Simulation summary

TiNb₄ [I4/m]
functional: r2SCAN+SOC
density of states within about 0.4 eV of the Fermi level: 1.410 states/eV per atom

Fe3Ni3Al2 [Pmmm]
functional: r²SCAN
colour CIELAB (L*): 77
colour CIELAB (a*): -1
colour CIELAB (b*): 1
colour CIELAB (C*): 1

Mg3Ga5 [Cmcm]
functional: r²SCAN
resistivity times mean free path along worst axis: 35.0 ×10⁻¹⁶ Ω m²

amorphous Si₀.₇₅C₀.₁₇O₀.₀₈ (mass density 2.451 g cm⁻³)
functional: r2SCAN+rVV10
remark: a learned potential made the glass
Cahill-Pohl minimum thermal conductivity at 300 K: 1.2 W/(m K)
Cahill-Pohl minimum thermal conductivity at high temperature: 1.5 W/(m K)
longitudinal speed of sound: 8.10 km/s
transverse speed of sound: 4.92 km/s

LiPr2(CN2)2F3 [C2/c]
functional: r²SCAN
vibrational free energy (50 K): 84 meV/atom
vibrational free energy (100 K): 82 meV/atom
vibrational free energy (200 K): 73 meV/atom
vibrational free energy (298 K): 56 meV/atom
vibrational free energy (600 K): -31 meV/atom
vibrational free energy (1000 K): -199 meV/atom

Al₂SnTe [I4̄2d]
functional: r2SCAN+rVV10 and r2SCAN
hole Frohlich coupling: 0.232
hole polaron binding: 7.4 meV
mean longitudinal polar phonon: 32 meV

Ca₂AgSi₂ [C2/m], neutral Ca vacancy
functional: r²SCAN
change of the net moment by a vacancy: 0.00 μB

(011) La₃NbO₇ surface [C222₁], terminated by O over O and O, from the bulk band edges
functional: HSE
surface ionization energy: 6.68 eV

TlCl₃ [C2/m]
functional: r2SCAN+rVV10
hole density of states mass: 14 m_e
effective density of valence states at 300 K: 1.3e+21 per cm³
distance to the next valence band: 0.00 eV

CH₆ClNO [Pbcm]
functional: r2SCAN+rVV10
electrons per atom (filled shells, N 2p): 3.4
band centre from the valence band top (filled shells, N 2p): -7.73 eV
electrons per atom (filled shells, Cl 3p): 5.7
band centre from the valence band top (filled shells, Cl 3p): -0.63 eV

Ba2TeS [P63/mmc], at 300 K
functional: r2SCAN+rVV10
cubic forces at classical thermal displacements percent of harmonic: 21
four phonon percent of heat carrying phonons scattering: 8
tunnelling percent of conductivity: 3

AgTcF6 [R-3]
functional: r²SCAN
calculated whole band gap of the insulating spin: 2.54 eV

Mg₂MoRh₅B₂ [P4/mbm]
functional: r²SCAN
volume: 13.1 Å³ per atom

Cs₂Mn₄Se₃S [Amm2]
functional: GGA-PBEsol
remark: not the ground state
density of states within about 0.2 eV of the Fermi level: 0.621 states/eV per atom
spin polarisation near the Fermi level: 14.17 %
shear modulus (Hill average): 37.41 GPa
Young's modulus (Hill average): 93.50 GPa
largest spin moment on one atom: 1.403 μB
Poisson's ratio (Hill average): 0.250

MgZnTe2 [Cm], holes
functional: HSE06 + spin-orbit coupling
Seebeck coefficient at 300 K (doping 1e+18 per cm³): 470 μV/K
Seebeck coefficient at 300 K (doping 1e+19 per cm³): 282 μV/K
Seebeck coefficient at 300 K (doping 1e+20 per cm³): 131 μV/K
Seebeck coefficient at 300 K (doping 1e+21 per cm³): 35 μV/K

Ruddlesden–Popper antiperovskite Li₇O₂Br₃, conduction-band electrons
functional: r2SCAN + spin-orbit coupling
highest power factor over relaxation time (300 K): 10 ×10¹⁰ W/(m K² s)
highest power factor over relaxation time (600 K): 30 ×10¹⁰ W/(m K² s)
highest power factor over relaxation time (900 K): 51 ×10¹⁰ W/(m K² s)

Cs₂TcICl₅ [I4mm]
functional: r2SCAN+rVV10
field gradient Vzz (Cs): -2.04 ×10²¹ V/m²
field gradient's asymmetry (Cs): 0.57
quadrupole coupling size (Cs): 0.169 MHz
highest NQR line (Cs): 0.035 MHz
field gradient Vzz (Tc): 1.00 ×10²¹ V/m²
field gradient's asymmetry (Tc): 0.00

Cs₅RbH₆ [C2/m]
functional: r2SCAN+rVV10
volume: 30.3 Å³ per atom

Na2CuV2O4F6·2H2O [P21/c], (001) surface, ending in H over H and O, from the bulk band edges
functional: r²SCAN
surface ionization energy: 5.80 eV

RhAs₂ [P2₁/c], As vacancy, site 4e at 0.34 0.63 0.13, in the growth that favours it most
functional: r2SCAN with HSE06 band edges
formation energy with Fermi level in mid gap: 2.44 eV

Ba₂Sn₃O₈ [C2/m], Ba vacancy
functional: r2SCAN with HSE06 band edges
emission width at 300 K (electron capture at charge -1): 0.65 eV

Hf₂Ni₂Pd [P4/mbm]
functional: r²SCAN
absorption of a small sphere in water (400 to 700 nm): 16 μm²/μm³
absorption of a small sphere in water (700 to 1350 nm): 5.5 μm²/μm³

YMgAlS₄ [Imma], at 600 K
functional: r²SCAN
median free path (heat carriers): 44 nm
median speed (heat carriers): 3.3 km/s
median lifetime (heat carriers): 13 ps

MnV₂Te₄ [Fd3̄m]
functional: r2SCAN + spin-orbit coupling
spin magnetisation: 0.56 T